DFT results

Calculations on NaMn2MoF8 in Cmmm, #65 with r²SCAN+U yield a convex hull distance ΔE_hull of 4 meV atom⁻¹ and a mass density of 3.88 g/cc.
Calculations on the 119Sn Mössbauer spectrum of SnON in C2/m with r²SCAN+rVV10 yield a Sn isomer shift relative to CaSnO3 or SnO2 of 3.05 mm/s, a tin quadrupole splitting Δ of 2.50 mm/s, a Vzz(Sn) of -30.1 ×10²¹ V/m² and a Sn-site field-gradient asymmetry parameter of 0.14.
Calculations on SrHoNiH5 in Pbcm, #57 with DFT-r2SCAN yield a mass density of 5.96 g/cc and an E_hull (compound itself excluded from the hull) of 30 meV atom⁻¹.
With DFT-HSE06, we obtain for BSi2P in I-42d, #122 (at 6 GPa) a computed minimum direct band gap of 0.846 eV.
With PET-OMat-S (machine-learned potential), we obtain for MoZnInF6 in P312, #149 (remark: without LO-TO splitting) an ω_max(Γ) of 464 cm⁻¹.
Calculations on AgCuHgGeS4 in I-4 with DFT-r2SCAN yield an Ag root mean square displacement (1D RMSD) at 0 K of 0.055 angstrom, a Cu root mean square displacement (1D RMSD) at 0 K of 0.055 angstrom, a Hg root mean square displacement (1D RMSD) at 0 K of 0.046 angstrom, a Ge root mean square displacement (1D RMSD) at 0 K of 0.041 angstrom and a S root mean square displacement (1D RMSD) at 0 K of 0.052 angstrom.
Calculations on TaNi2Se2S in P21/m, #11 with r²SCAN+rVV10 yield an energy barrier for interlayer sliding of 3.73 meV/Å^2 and a sliding energy barrier (higher value if there are two interlayer gaps) of 3.73 meV/Å^2.
Calculations on Al2GaB2P5 in Cm, #8 (+4.5% uniaxial strain along [010]) with DFT-r2SCAN yield a lowest optical-branch frequency at the BZ center (negative for an imaginary mode) of 113.4 cm⁻¹.
With HSEsol, we obtain for GaAlSb2 in I-42d (remark: without LO-TO splitting) an ω_max(Γ) of 327 cm⁻¹.
Calculations on a Ni3Si(110) (Pm-3m)/HfO2(110) (Fm-3m) junction with r²SCAN+rVV10 (remark: this method failed a lab check: work of separation) yield a work of interfacial separation of 2.84 J m⁻².
With MACE-MPA-0 (machine-learned potential), we obtain for a neutral vacant Gd site (Va(Gd)) (5-fold site) in Gd2Cl3 in C2/m, #12 (30-atom cell, Cl-rich) a defect formation energy of -3.44 eV.
Calculations on a (100)-oriented Sr3InO surface in Pm-3m, #221 (SrIn termination above Sr2O) with r²SCAN+rVV10 yield a workfunction of 2.90 eV.
With DFT-r2SCAN, we obtain for NiRh4Pt3 in I4/mmm, #139 a L* value of 90, an a* value of 0.00, a CIE b* of 3 and a chroma C* of 3.
Calculations on AlGeP in P3m1 with DFT-r2SCAN yield an Al root mean square displacement (1D RMSD) at 0 K of 0.051 angstrom, a Ge root mean square displacement (1D RMSD) at 0 K of 0.040 angstrom and a P root mean square displacement (1D RMSD) at 0 K of 0.048 angstrom.
With DFT-r2SCAN, we obtain for LaNiAl4 in Pmma, #51 an imaginary part of the dielectric constant due to interband transitions at 0.5 eV of 61, an imaginary part of the dielectric constant due to interband transitions at 0.75 eV of 36, an imaginary part of the dielectric constant due to interband transitions at 1 eV of 33, an imaginary part of the dielectric constant due to interband transitions at 1.25 eV of 32, an imaginary part of the dielectric constant due to interband transitions at 1.5 eV of 35 and an imaginary part of the dielectric constant due to interband transitions at 2 eV of 30.
With DFT-r2SCAN, we obtain for Cu6AlSi in Pmm2, #25 a L* value of 75, an a* value of 27, a CIE b* of 2 and a chroma C* of 27.